Simulation summary

At the PET-MAD, by thermodynamic integration level, Cu6 P5 Zr2 (R-3m) shows a melting point by a universal potential of 1515 K, a heat of fusion by a universal potential of 242 kJ/mol and a change of volume on melting by a universal potential of 2.3 %.
According to r²SCAN, quasi-harmonic to first order, at constant pressure, with the electrons' part, if any, CaHSeI (Ima2) has a heat capacity at constant pressure at 300 K by r2SCAN of 87.2 J/(mol K).
According to r²SCAN, harmonic, at constant volume, Hf8Pd7BeSn8 (F-43m) (element: Sn) has a harmonic heat capacity at 298 K by r2SCAN of 571 J/(mol K).
At the a learned potential, harmonic, at constant volume, on a structure that the potential relaxed and DFT didn't level, Be1 F5 Na3 (P4/nmm) shows a harmonic heat capacity at 298 K by a learned potential of 182.7 J/(mol K).
At the DFT-PBEsol level, fluorite-type LaH2 shows a lowest optical phonon at the zone centre (negative if imaginary) of 840.3 cm⁻¹, a mean linear thermal expansion coefficient at 300 K of 5.333 10⁻⁶/K, a mean Grüneisen parameter at 300 K of 0.741, a heat capacity at constant pressure at 300 K of 38.22 J/(mol K) and an entropy at 298.15 K of 47.73 J/(mol K). Experiment gives it a linear thermal expansion coefficient of 10.6 10⁻⁶/K (300 to 923 K) and a standard entropy of 51.7 J/(mol K) (cubic, 298 K).
According to a learned potential, harmonic, on a structure that the potential relaxed and DFT didn't, H5 Ta4 Zr1 (I-4m2) (element: H) has a ratio of the lowest phonon gap's upper edge to its lower (1 if there is no gap) by a learned potential of 4.59, a zero-point energy by a learned potential of 132.5 meV per atom, a vibrational entropy at 298 K by a learned potential of 182 J/(mol K), a mean frequency of H's vibrations by a learned potential of 1276 cm⁻¹ and a root-mean-square displacement of H along one axis at 298 K by a learned potential of 0.126 Å.
At the PBEsol, harmonic, at constant volume level, F6 Li1 Lu1 Rb2 (Fm-3m) shows a harmonic heat capacity at 298 K by PBEsol of 226 J/(mol K).
According to PET-OMAD-S (machine-learned potential), Cd3SnS4 (P4/mmm) has an entropy at 298.15 K of 313.04 J/(mol K).
At the PET-OMAD, harmonic (on a structure that the potential relaxed and DFT didn't) level, Ir1 Zn1 (P-6m2) (element: Zn) shows a ratio of the lowest phonon gap's upper edge to its lower (1 if there is no gap) by a learned potential of 1.04, a zero-point energy by a learned potential of 27.5 meV per atom, a vibrational entropy at 298 K by a learned potential of 71.4 J/(mol K), a harmonic heat capacity at 298 K by a learned potential of 47.6 J/(mol K), a mean frequency of Zn's vibrations by a learned potential of 172 cm⁻¹ and a root-mean-square displacement of Zn along one axis at 298 K by a learned potential of 0.077 Å.
According to DFT-PBEsol, Al1 N2 Sc1 (R-3m) has a lowest optical phonon at the zone centre (negative if imaginary) of 217.2 cm⁻¹, a mean linear thermal expansion coefficient at 300 K of 7.676 10⁻⁶/K, a thermal expansion coefficient across the c axis at 300 K of 7.502 10⁻⁶/K, a thermal expansion coefficient along the c axis at 300 K of 8.024 10⁻⁶/K, a mean Grüneisen parameter at 300 K of 1.769 and a heat capacity at constant pressure at 300 K of 72.16 J/(mol K).
At the PET-OMAD-S (machine-learned potential) level, anatase HfO2 (I41/amd) shows a lowest optical phonon at the zone centre (negative if imaginary) of 108.2 cm⁻¹, a mean linear thermal expansion coefficient at 300 K of 2.713 10⁻⁶/K, a mean Grüneisen parameter at 300 K of 0.653, a heat capacity at constant pressure at 300 K of 58.08 J/(mol K) and an entropy at 298.15 K of 63.39 J/(mol K). In the lab, HfO2 (monoclinic, P21/c) shows a standard entropy of 14.18 cal/(mol K) (298 K). In the lab, HfO2 (phase not stated) shows a linear thermal expansion coefficient of 6.5 10⁻⁶/K (technical insulator ceramic) and a heat capacity of 60.25 J/(mol K) (298.15 K).
At the PBEsol, harmonic level, B2 Os2 Si1 (I4/mmm) shows a ratio of the lowest phonon gap's upper edge to its lower (1 if there is no gap) by PBEsol of 1.19, a zero-point energy by PBEsol of 68.9 meV per atom and a vibrational entropy at 298 K by PBEsol of 89.0 J/(mol K).
At the PET-OMAD-S (machine-learned potential) level, Ag1 Ba1 Sb1 (P63/mmc) shows an entropy at 298.15 K of 144.81 J/(mol K).
According to PBEsol, quasi-harmonic to first order, at constant pressure, with the electrons' part, if any, Ge4 Pd3 Th2 (Cmcm) has a heat capacity at constant pressure at 300 K by PBEsol of 224.1 J/(mol K).
At the PBEsol, quasi-harmonic to first order, at constant pressure level, C1 N1 Zr2 (P4/mmm) shows a heat capacity at constant pressure at 300 K by PBEsol of 78.4 J/(mol K).
According to r²SCAN, harmonic, at constant volume, Sm3Ga5SiO14 (P3) (element: Sm) has a harmonic heat capacity at 298 K by r2SCAN of 428 J/(mol K).